| crystal | symmetry | system | functional | remark | net moment [μB per atom] |
|---|---|---|---|---|---|
| RePO5 | C2/c | - | DFT (r2SCAN) | - | 0.00 |
| InSnCrCl₆ | P3, #143 | [1-100]–[11-20] shear strain: +4.5% | hybrid DFT (HSE06) | - | 0.33 |
| TmRu2 | P63/mmc | - | DFT (r2SCAN) | 4f moments left out | 0.05 |
| BaFe₂Ga₉ | P6/mmm, #191 | - | DFT (r2SCAN) | - | 0.00 |
| GdV₂O₄ | I4₁/amd, #141 | - | hybrid DFT (HSE06) | the magnetic order is undecided | 1.00 |
| PbMgNpO6 | P-31c | - | DFT (r2SCAN) | - | 0.00 |
| Na₂PtTe₂ | Cmc2₁, #36 | - | r²SCAN+rVV10 | - | 0.00 |
| SrMgAg₅ | I-4m2, #119 | - | DFT (r2SCAN) | - | 0.00 |
| Mg₂Sc₃MnS₈ | R-3m, #166 | under an applied pressure of 1 GPa | hybrid DFT (HSE06) | - | 0.29 |
| K2CoF6 | Fm-3m | - | DFT (r2SCAN) | - | 0.56 |
| Mg2Si | R-3 | - | DFT (r2SCAN) | - | 0.00 |
| CuMg₅O₆ | C2/m, #12 | - | DFT (r2SCAN) | - | 0.00 |
| (001)-oriented Rh₂Ni surface | Pmmn, #59 | 15.5 Å thick layer | hybrid DFT (HSE06) | - | 0.89 |
| Pd₇B₃ | P6₃mc, #186 | - | DFT (PBEsol) | - | 0.00 |
| Ta3Fe2 | I4/mmm | - | DFT (r2SCAN) | - | 0.68 |
| La₁₂Fe₆Sn | Im-3, #204 | - | DFT (r2SCAN) | - | 0.00 |